Simulation summary

| crystal | symmetry | method | ρ [g/cc] | decomposition energy (negative if stable) [meV per atom] | cohesive energy per atom [eV per atom] | density of states at the Fermi energy [per eV per atom] |
|---|---|---|---|---|---|---|
| Sc2PdPt | Fm-3m | r²SCAN | 9.16 | -7 | 5.59 | 0.56 |